Within DFT-r2SCAN, HfTiGa₂Sb₂ (space group Imma, no. 74) is found to have a unit cell volume of 487.9 Å³ and a number of formula units Z of 4.